Computed values

| Formula | Symmetry | Method | Result |
|---|---|---|---|
| MgPbSrH6 | P3m1 | PET-MAD-S 1.6 (machine-learned potential) | volume of the conventional unit cell 116.2 Å³; number of atoms in the cell 9 |
| NbCsB2O6 | Pmn2_1 | r2SCAN | volume of the conventional unit cell 295.8 Å³; number of atoms in the cell 20; volume per atom 14.79 Å³ |
| Cr2MnO4 | I4_1md | PBEsol | volume of the conventional unit cell (28 atoms) 289.4 Å³ |
| InZnY2 | P4/mmm | PBEsol | volume of the conventional unit cell 94.45 Å³; number of atoms in the cell 4; volume per atom 23.61 Å³ |
| InZrLa2O | P4/mmm | PBEsol | volume of the conventional unit cell 114.2 Å³; number of atoms in the cell 5; volume per atom 22.84 Å³ |
| GaPtCoTi | I-4m2 | HSE06 | volume of the conventional unit cell (Z = 2) 107.9 Å³ |
| Mg2C3 | C2/m | MS1 | volume of the conventional unit cell 109.1 Å³; number of formula units Z 2 |
| AlBC | P-6m2 | PBE | volume of the conventional unit cell (3 atoms) 29.31 Å³ |
| IrBr2F2 | Cmmm | optB86b-vdW | volume of the conventional unit cell (Z = 2) 179.8 Å³ |
| Ga7AlSb8 | P3m1 | PBEsol | volume of the conventional unit cell 458.3 Å³; number of formula units Z 1 |
| WSe2 | Pa-3 | LDA | volume of the conventional unit cell (12 atoms) 228.6 Å³ |
| Al2In3P4Sb | Imm2 | PET-OMAD-S (machine-learned potential) | volume of the conventional unit cell 497.3 Å³; number of formula units Z 2 |
| HfNbP2 | R3m | optPBE-vdW | volume of the conventional unit cell (hexagonal axes) 208.0 Å³; number of formula units Z 3 |
| CoVTiB2 | Cmmm | r2SCAN | volume of the conventional unit cell (20 atoms) 199.0 Å³ |
| MgTe | P4_2/mnm | PBEsol | volume of the conventional unit cell (8 atoms) 279.0 Å³ |
| K2ClBr | P4/mmm | PET-MAD-S 1.6 (machine-learned potential) | volume of the conventional unit cell 134.7 Å³; number of formula units Z 1 |